Calculated properties

bismuth oxyfluoride (001)/SiGe (110) heterointerface by r²SCAN+rVV10 with HSE06 band edges → valence band offset Ev(film) − Ev(substrate) -3.92 eV
La8AsP3Te4 (R-3m) by r²SCAN+rVV10 → occupation n_5d per La atom 2.0, occupation n_4f per La atom 0.2, band center ε_4f − EF of occupied La states -2.28 eV, occupation n_4s per As atom 1.5, band center ε_4s − EF of occupied As states -10.52 eV, occupation n_4p per As atom 3.7
wurtzite BeS (P63mc), electrons by r²SCAN+SOC → max. power factor/τ (Seebeck magnitude ≥ 100 μV/K, T = 300 K) 5.7 ×10¹⁰ W/(m K² s)
In3AsP2 (No. 9) by HSE06+SOC → undoped Seebeck coefficient along the best-conducting direction at 600 K -613 μV/K, undoped Seebeck coefficient along the best-conducting direction at 900 K -386 μV/K, 600 K undoped thermopower along the axis of second-highest σ -628 μV/K, 900 K undoped thermopower along the axis of second-highest σ -396 μV/K, zero-doping Seebeck coefficient at 600 K in the third most conductive principal direction -637 μV/K, zero-doping Seebeck coefficient at 900 K in the third most conductive principal direction -397 μV/K
NbMo2Si6 (No. 21), +2% biaxial strain parallel to (001) by HSE06 hybrid DFT → V/N 14.0 Å³/atom
MoNiSn (No. 194) by PET-OMat-S (machine-learned potential) → ΔHf 0.09 eV per atom
glassy In15.4Ge7.9Sn6.8Si5.7O64.1 by r²SCAN+rVV10 (remark: a learned potential made the glass) → Cahill-Pohl lower limit to the thermal conductivity at 300 K 0.91 W/mK, high-T Cahill-Watson-Pohl minimum thermal conductivity 1.0 W/mK, speed of sound (longitudinal) 4.93 km s⁻¹, transverse speed of sound 2.57 km s⁻¹
Tl3Ca2UTe6 (No. 12) by r²SCAN+rVV10 → net magnetization 0.00 Bohr magnetons per atom
Hg7InS6Cl5 (No. 2) by revPBE (remark: it relaxed far from the starting structure) → calculated band gap Eg 1.50 eV; vs experimental value: Hg7InS6Cl5 (triclinic): band gap = 2.54 eV
C4H8K2N4NiO10(11-1) (No. 14), terminated by O (out of CHON), with a half layer of C2O2, H2O2, KHO2N, C, CHN (out of CHON) and KHO beneath by r²SCAN+U+rVV10 → energy of occupied surface states above the valence band maximum 0.52 eV, tensile surface stress τ averaged over in-plane directions -0.1 N/m
Mg2ScWO6 (P1) by HSE06 hybrid DFT → electronic contribution to the dielectric constant 4.14, index of refraction 2.04, birefringence Δn 0.053, below-gap reflectance 0.116, electronic polarizability αe 13.4 Å³ per formula unit
Cu6ZnAl3 (No. 11) by r2SCAN meta-GGA → V/N 12.5 Å³/atom